First-principles data

GdPdPt3 in C2, monoclinic by r2SCAN → total magnetic moment 2.34 μB per formula unit
ThRh3 in Pm-3m by r2SCAN+D4 → net magnetic moment 0.00 μB per formula unit
FeMgO10Ti4 in Amm2, orthorhombic by r2SCAN+U → magnetic moment 0.00 μB/formula unit
FeO2Pb in P4/mmm, tetragonal by r2SCAN (remark: another spin order may be lower) → net moment 3.89 μB/formula unit
CuAlF6 in R-3 by LDA+U → magnetic moment per formula unit 2.0 μB
MnRuBi3 in Cmmm by PBEsol (remark: another spin order may be lower) → net magnetic moment per formula unit 3.76 μB
Hf4Ni3O12Pb in Pm, monoclinic by r2SCAN (remark: another spin order may be lower) → net moment 2.0 μB per formula unit
Cu2IrPt4Rh2 in C2/m, monoclinic by r2SCAN+rVV10 → magnetic moment 0.00 μB/formula unit
RbFe(CO3)2 in R3 by r2SCAN+U+rVV10 → total spin moment per formula unit 0.00 μB
O8Sb2Zn3 in C2/c, monoclinic by r2SCAN → magnetic moment 0.00 μB per formula unit
FrAtBr in P4mm by r2SCAN → total spin moment 0.00 μB/formula unit
CaZnGaAs2 in R-3m by r2SCAN → total spin moment 0.00 μB per formula unit
AcFeMnO6Sr in P4/nmm, tetragonal by r2SCAN+U → net magnetic moment 8.0 μB/formula unit
Al3Co6Fe in P21/m, monoclinic by r2SCAN → net moment 11.01 μB per formula unit
arsenic pentasulfide in Fdd2, orthorhombic by r2SCAN+rVV10 → total magnetic moment 0.00 μB/formula unit
Co16Ge12Nb15Si4Ti in R3m, rhombohedral by r2SCAN → total magnetic moment 0.00 μB per formula unit